{"formula": "Cr4CuGaSe8", "sg": "F-43m, No. 216", "case": "evaluated at temperature T = 600 K", "xc": "r²SCAN", "cubic anharmonic force as a percentage of the harmonic force at classical thermal displacements": 24, "percent 4-phonon contribution to τ⁻¹ of heat-carrying phonons": 11, "wave-like tunneling share of κL in percent": 6}
{"formula": "FeLa2O7Sb", "sg": "Imma, No. 74", "case": "evaluated at temperature T = 300 K", "xc": "r²SCAN+U", "cubic anharmonic force as a percentage of the harmonic force at classical thermal displacements": 14, "percent 4-phonon contribution to τ⁻¹ of heat-carrying phonons": 16, "wave-like tunneling share of κL in percent": 19}
{"formula": "PbTiO3", "sg": "R-3", "case": "at 300 K", "xc": "r²SCAN+rVV10", "cubic anharmonic force as a percentage of the harmonic force at classical thermal displacements": 16, "percent 4-phonon contribution to τ⁻¹ of heat-carrying phonons": 7, "wave-like tunneling share of κL in percent": 7}
{"formula": "AgAs2CuK4", "sg": "C2/m, No. 12", "case": "evaluated at temperature T = 300 K", "xc": "r²SCAN+rVV10", "cubic anharmonic force as a percentage of the harmonic force at classical thermal displacements": 26, "percent 4-phonon contribution to τ⁻¹ of heat-carrying phonons": 12, "wave-like tunneling share of κL in percent": 10}
{"formula": "CaO6TeTi", "sg": "P312, No. 149", "case": "evaluated at temperature T = 600 K", "xc": "r²SCAN", "cubic anharmonic force as a percentage of the harmonic force at classical thermal displacements": 20, "percent 4-phonon contribution to τ⁻¹ of heat-carrying phonons": 8, "wave-like tunneling share of κL in percent": 12}
{"formula": "As2CuO8Zn2", "sg": "P-1, No. 2", "case": "evaluated at temperature T = 300 K", "xc": "r²SCAN", "cubic anharmonic force as a percentage of the harmonic force at classical thermal displacements": 16, "percent 4-phonon contribution to τ⁻¹ of heat-carrying phonons": 8, "wave-like tunneling share of κL in percent": 5}
{"formula": "AsCdGePSn", "sg": "P1, No. 1", "case": "evaluated at temperature T = 300 K", "xc": "r²SCAN", "cubic anharmonic force as a percentage of the harmonic force at classical thermal displacements": 18, "percent 4-phonon contribution to τ⁻¹ of heat-carrying phonons": 15, "wave-like tunneling share of κL in percent": 2}
{"formula": "BaFPZn", "sg": "P4/nmm, No. 129", "case": "evaluated at temperature T = 300 K", "xc": "r²SCAN", "cubic anharmonic force as a percentage of the harmonic force at classical thermal displacements": 22, "percent 4-phonon contribution to τ⁻¹ of heat-carrying phonons": 7, "wave-like tunneling share of κL in percent": 3}
{"formula": "Mn2O6Sr3", "sg": "R-3c, No. 167", "case": "evaluated at temperature T = 300 K", "xc": "r²SCAN+U", "cubic anharmonic force as a percentage of the harmonic force at classical thermal displacements": 14, "percent 4-phonon contribution to τ⁻¹ of heat-carrying phonons": 4, "wave-like tunneling share of κL in percent": 8}
{"formula": "F6MgNi2", "sg": "P-31m, No. 162", "case": "evaluated at temperature T = 600 K", "xc": "r²SCAN+U", "cubic anharmonic force as a percentage of the harmonic force at classical thermal displacements": 27, "percent 4-phonon contribution to τ⁻¹ of heat-carrying phonons": 12, "wave-like tunneling share of κL in percent": 11}
{"formula": "B2CaO6Pt", "sg": "R-3, No. 148", "case": "evaluated at temperature T = 600 K", "xc": "r²SCAN", "cubic anharmonic force as a percentage of the harmonic force at classical thermal displacements": 19, "percent 4-phonon contribution to τ⁻¹ of heat-carrying phonons": 9, "wave-like tunneling share of κL in percent": 5}
{"formula": "CaLaO(BO3)", "sg": "Pnma", "case": "at 300 K", "xc": "r²SCAN", "cubic anharmonic force as a percentage of the harmonic force at classical thermal displacements": 14}
{"formula": "GaIrMgTi", "sg": "F-43m, No. 216", "case": "evaluated at temperature T = 300 K", "xc": "r²SCAN", "cubic anharmonic force as a percentage of the harmonic force at classical thermal displacements": 13, "percent 4-phonon contribution to τ⁻¹ of heat-carrying phonons": 5, "wave-like tunneling share of κL in percent": 3}
{"formula": "BaO10Sc2Si3", "sg": "P2_1/m, No. 11", "case": "evaluated at temperature T = 600 K", "xc": "r²SCAN", "cubic anharmonic force as a percentage of the harmonic force at classical thermal displacements": 19, "percent 4-phonon contribution to τ⁻¹ of heat-carrying phonons": 11, "wave-like tunneling share of κL in percent": 30}
{"formula": "rock-salt CaPo", "case": "evaluated at temperature T = 600 K", "xc": "r²SCAN+rVV10", "cubic anharmonic force as a percentage of the harmonic force at classical thermal displacements": 28, "percent 4-phonon contribution to τ⁻¹ of heat-carrying phonons": 33, "wave-like tunneling share of κL in percent": 2}
{"formula": "MoO6ScSn", "sg": "P4_2nm, No. 102", "case": "evaluated at temperature T = 600 K", "xc": "r²SCAN+U", "cubic anharmonic force as a percentage of the harmonic force at classical thermal displacements": 20, "percent 4-phonon contribution to τ⁻¹ of heat-carrying phonons": 8, "wave-like tunneling share of κL in percent": 13}
{"formula": "RbRa2Ni2F9", "sg": "R3m", "case": "at 300 K", "xc": "r²SCAN+U", "cubic anharmonic force as a percentage of the harmonic force at classical thermal displacements": 23, "percent 4-phonon contribution to τ⁻¹ of heat-carrying phonons": 10, "wave-like tunneling share of κL in percent": 20}
{"formula": "Ca3UO6", "sg": "R-3", "case": "at 300 K", "xc": "r²SCAN", "cubic anharmonic force as a percentage of the harmonic force at classical thermal displacements": 14, "percent 4-phonon contribution to τ⁻¹ of heat-carrying phonons": 3, "wave-like tunneling share of κL in percent": 7}
{"formula": "FeGeRuTi", "sg": "F-43m, No. 216", "case": "evaluated at temperature T = 300 K", "xc": "r²SCAN", "cubic anharmonic force as a percentage of the harmonic force at classical thermal displacements": 11, "percent 4-phonon contribution to τ⁻¹ of heat-carrying phonons": 7, "wave-like tunneling share of κL in percent": 0.00}
{"formula": "ClMnO6Se2Sm", "sg": "P-1, No. 2", "case": "evaluated at temperature T = 300 K", "xc": "r²SCAN+U", "cubic anharmonic force as a percentage of the harmonic force at classical thermal displacements": 16, "percent 4-phonon contribution to τ⁻¹ of heat-carrying phonons": 9, "wave-like tunneling share of κL in percent": 24}
{"formula": "Cl3Gd3O6W", "sg": "P6_3/m, No. 176", "case": "evaluated at temperature T = 600 K", "xc": "r²SCAN", "cubic anharmonic force as a percentage of the harmonic force at classical thermal displacements": 19, "percent 4-phonon contribution to τ⁻¹ of heat-carrying phonons": 12, "wave-like tunneling share of κL in percent": 35}
{"formula": "IrO4Ta", "sg": "I4_1md, No. 109", "case": "evaluated at temperature T = 600 K", "xc": "r²SCAN", "cubic anharmonic force as a percentage of the harmonic force at classical thermal displacements": 19, "percent 4-phonon contribution to τ⁻¹ of heat-carrying phonons": 9, "wave-like tunneling share of κL in percent": 10}
{"formula": "BiCrSbO6", "sg": "P42nm", "case": "at 300 K", "xc": "r²SCAN+U", "cubic anharmonic force as a percentage of the harmonic force at classical thermal displacements": 14, "percent 4-phonon contribution to τ⁻¹ of heat-carrying phonons": 3, "wave-like tunneling share of κL in percent": 3}
{"formula": "MgZnS2", "sg": "Pna21", "case": "at 300 K", "xc": "r²SCAN", "cubic anharmonic force as a percentage of the harmonic force at classical thermal displacements": 21, "percent 4-phonon contribution to τ⁻¹ of heat-carrying phonons": 8, "wave-like tunneling share of κL in percent": 1}